| Compound | Symmetry | Functional | Plasma frequency [eV] | Rms Fermi velocity [×10⁵ m/s] | Resistivity times mean free path [×10⁻¹⁶ Ω m²] | Lowest plasma frequency [eV] | Highest plasma frequency [eV] | Resistivity times mean free path along best axis [×10⁻¹⁶ Ω m²] |
|---|---|---|---|---|---|---|---|---|
| lanthanum tristannide | P6$_{3}$/mmc, no. 194 | r2SCAN | 5.36 | 7.52 | 13.7 | 4.22 | 7.10 | 8.31 |
| K$_{3}$Au$_{2}$ | Immm, no. 71 | r2SCAN | 2.71 | 5.35 | 36.4 | 2.32 | 3.13 | 26.8 |
| Ba3Pt4In2Ga2 | P-3m1 | r2SCAN | 4.05 | 5.76 | 19.0 | 3.26 | 4.39 | 15.7 |
| NiCu | P-3m1 | r2SCAN | 5.62 | 3.90 | 7.59 | 5.01 | 5.90 | 6.49 |
| LaRhAgSn$_{2}$ | P4/nmm, no. 129 | r2SCAN | 4.44 | 6.21 | 16.2 | 3.31 | 4.90 | 13.4 |
| SmIr$_{2}$Si$_{2}$ | I4/mmm, no. 139 | r2SCAN | 4.46 | 5.57 | 16.4 | 3.84 | 5.50 | 11.8 |
| Y$_{6}$As$_{3}$TeSe$_{2}$ | C2/m, no. 12 | r2SCAN+rVV10 | 4.09 | 6.83 | 21.0 | 3.59 | 4.47 | 18.5 |
| CoMnTe$_{2}$ | P$\bar{4}$m2, no. 115 | r2SCAN+rVV10 | 1.99 | 3.33 | 46.5 | 0.59 | 2.40 | 32.3 |